DFT results

* U3Si [I4/mcm], (101) surface, 9.7 Å film: PBEsol+SOC mean density of states in a window of roughly ±0.2 eV centred on EF 2.753 states/eV per atom
* Cu1 La1 Sn1 [P6_3mc, No. 186], fixed LaAuSn cell: TASK mean density of states in a window of roughly ±0.2 eV centred on EF 0.107 states/eV per atom
* Au1 Cu1 Zr2 [P4/mmm, No. 123]: HSE06 (remark: doubtful) mean density of states in a window of roughly ±0.2 eV centred on EF 0.867 states/eV per atom
* HfPd2Ni [I4/mmm]: HSE06 mean density of states in a window of roughly ±0.2 eV centred on EF 0.311 states/eV per atom, mean magnitude of the group velocity on the Fermi surface 6.087 10⁵ m/s
* Cu2 V1 [Immm, No. 71], fixed VNi2 cell: vdW-DF-cx mean density of states in a window of roughly ±0.2 eV centred on EF 0.806 states/eV per atom, mean magnitude of the group velocity on the Fermi surface 2.644 10⁵ m/s
* Ni3 Zn1 [I4/mmm, No. 139]: PBEsol+SOC mean density of states in a window of roughly ±0.2 eV centred on EF 1.219 states/eV per atom, largest on-site spin moment 0.394 μB, maximum on-site orbital magnetic moment (absolute value) 0.055 μB
* La2 Ni1 Si3 [Pmm2, No. 25]: WC mean density of states in a window of roughly ±0.2 eV centred on EF 0.461 states/eV per atom
* Ni4Rh5Cu [P4/mmm]: r2SCAN (remark: doubtful: a missing or small moment may come from starting with too little spin, or none) mean density of states in a window of roughly ±0.2 eV centred on EF 1.408 states/eV per atom
* Mg2 Sc1 Sn3(100) surface [Cmmm, No. 65], 6.7 Å thick film: r2SCAN+D3(BJ)-ATM (remark: doubtful) mean density of states in a window of roughly ±0.2 eV centred on EF 0.582 states/eV per atom
* Cu1 Ir3 Pd2 [P-3m1, No. 164], at 3 GPa: LDA mean density of states in a window of roughly ±0.2 eV centred on EF 1.370 states/eV per atom
* RhCo2Ni2Al5 [P4/mmm]: PBEsol+SOC mean density of states in a window of roughly ±0.2 eV centred on EF 0.585 states/eV per atom, largest on-site spin moment 0.001 μB
* Al1 Ba1 Pd1 Zn1(11-20) surface [R3m, No. 160], 8.7 Å thick film: r2SCAN (remark: doubtful) mean density of states in a window of roughly ±0.2 eV centred on EF 0.707 states/eV per atom